First-principles data

Calculations on Gd2W3O12 (No. 15) with r2SCAN yield a net spin moment of 0.82 μ_B/atom. With MS-PBEl, we obtain for Sc4ZrFe5 (No. 123) a net spin moment of 0.62 μ_B/atom. With r2SCAN, we obtain for Mn2CoPb (F-43m) a net spin moment of 2.25 μ_B/atom. Calculations on Er2SiO5 (C2/c) with r2SCAN (remark: 4f moments left out) yield a net spin moment of 0.00 μ_B/atom. Calculations on FeO2Cl (C2/m) with r2SCAN yield a net spin moment of 0.00 μ_B/atom. With r²SCAN+rVV10, we obtain for CuPd2F6 (No. 15) a net spin moment of 0.00 μ_B/atom. With r2SCAN, we obtain for Ti2GaGe3 (No. 38) a net spin moment of 0.00 μ_B/atom. Calculations on K6TeS2 (Immm) with HSE06 yield a net spin moment of 0.00 μ_B/atom. With r²SCAN+D4, we obtain for Zr3Te2 (I4/mmm) a net spin moment of 0.00 μ_B/atom. Calculations on Ti5NiSb3 (No. 193) with r2SCAN yield a net spin moment of 0.00 μ_B/atom. Calculations on La4FeAl (No. 2) with r2SCAN yield a net spin moment of 0.00 μ_B/atom. Calculations on Cs2KTlPb2(CO3)2AtF3 (No. 187) with r2SCAN yield a net spin moment of 0.00 μ_B/atom. Calculations on Ba2SrCaRh (No. 123) with r2SCAN yield a net spin moment of 0.14 μ_B/atom. With SCAN+rVV10, we obtain for FeRhCoSi (No. 216) (+2% [001] uniaxial strain, lateral dimensions fixed) a net spin moment of 1.39 μ_B/atom. Calculations on RbYS2 (No. 166) with r2SCAN yield a net spin moment of 0.00 μ_B/atom. Calculations on Fr3Zn2F8 (R-3m) with r2SCAN yield a net spin moment of 0.08 μ_B/atom.